DFT results

We ran PBEsol on Zr₄RuRh₃ [Amm2, #38] and found that its unit cell volume is 279.7 Å³, its number of atoms in the cell is 16 and its volume per atom is 17.48 Å³. When Cd2PbSe2S2 [Fmm2] is calculated with PBEsol, the unit cell volume is 767.2 Å³ and the number of formula units Z is 4. We ran r²SCAN+D4 on Cs₂HgSe₂ [C2/m, #12] and found that its unit cell volume is 425.7 Å³ and its number of atoms in the cell is 10. We ran r²SCAN+U+rVV10 on NiSc2SbO6 [P63/m] and found that its unit cell volume (60 atoms) is 708.0 Å³ and its volume per atom is 11.80 Å³. When BaSrSn3O8 [Cm] is calculated with PBEsol, the unit cell volume is 403.6 Å³ and the number of formula units Z is 2. When Zn₂HgAsI₃ [Pm, #6] is calculated with LDA, the unit cell volume (7 atoms) is 225.6 Å³ and the volume per atom is 32.23 Å³. We ran r²SCAN on Pt₂TeSe [P4/mmm, #123] and found that its unit cell volume is 79.36 Å³ and its number of formula units Z is 1. When ScInN₂ [P4/mmm, #123] is calculated with PET-OMAD-S (machine-learned potential), the unit cell volume (4 atoms) is 47.67 Å³. When MoReS2Se2 [P3m1] is calculated with rev-vdW-DF2, the unit cell volume (6 atoms) is 113.0 Å³. When Cd4Zn2SeS3Te2 [C2] is calculated with HSE06, the unit cell volume (24 atoms) is 647.4 Å³ and the volume per atom is 26.97 Å³. When MoCo₃Si₈ [Cmmm, #65] is calculated with LDA, the unit cell volume is 315.3 Å³ and the number of formula units Z is 2. We ran PBEsol on VRu₃ [Pm3̄m, #221] and found that its unit cell volume is 53.04 Å³ and its number of formula units Z is 1. We ran MACE-MPA-0 (machine-learned potential) on TaVN2 [Pmm2] and found that its unit cell volume is 39.63 Å³, its number of formula units Z is 1 and its volume per atom is 9.907 Å³. When GaMoO₂ [P1̄, #2] is calculated with r²SCAN, the unit cell volume is 363.2 Å³, the number of atoms in the cell is 32 and the volume per atom is 11.35 Å³. We ran r²SCAN on chalcopyrite CuBSe₂ and found that its unit cell volume (Z = 4) is 270.4 Å³ and its volume per atom is 16.90 Å³. We ran PBEsol on Pb3Sn2S2Se3 [R3m] and found that its unit cell volume (hexagonal axes, 30 atoms) is 793.6 Å³. We ran r²SCAN on Sc₂O₂S (scandium oxysulfide) [Immm, #71] and found that its unit cell volume (10 atoms) is 156.8 Å³. We ran r²SCAN on Zr₄AlGe₇ [I4̄m2, #119] and found that its unit cell volume is 435.4 Å³, its number of atoms in the cell is 24 and its volume per atom is 18.14 Å³. When Rb2Pd3S4 [Fddd] is calculated with PBEsol, the unit cell volume is 1740 Å³ and the number of formula units Z is 8. When Y₂PBr₂Cl [P4/mmm, #123] is calculated with PBEsol, the unit cell volume (6 atoms) is 165.7 Å³ and the volume per atom is 27.61 Å³. When Cu₂AlBTe₄ [I4̄, #82] is calculated with r²SCAN, the unit cell volume is 391.0 Å³ and the number of atoms in the cell is 16. When PtCu₃ [Pm3̄m, #221] is calculated with BLYP, the unit cell volume is 54.47 Å³ and the number of formula units Z is 1. When Zr2Ti2IrCu [P4/mmm] is calculated with HSE06, the unit cell volume (Z = 1) is 103.6 Å³. When Cu3Ga2Sb [P4/mmm] is calculated with PBEsol, the unit cell volume (6 atoms) is 92.56 Å³.